| Compound | Symmetry | System | Functional | Result |
|---|---|---|---|---|
| TlVO3 | No. 57 | element: O | r2SCAN, with a core hole | average O 1s core-electron binding energy (CEBE) in the core-hole approach 528.07 eV; range of O 1s core-level binding energies across sites 0.69 eV |
| ScCO3(OH) | No. 12 | element: O | r2SCAN, with a core hole | average O 1s core-electron binding energy (CEBE) in the core-hole approach 532.04 eV; range of O 1s core-level binding energies across sites 7.64 eV |
| NO2 | No. 186 | element: O | r2SCAN, with a core hole | average O 1s core-electron binding energy (CEBE) in the core-hole approach 531.46 eV |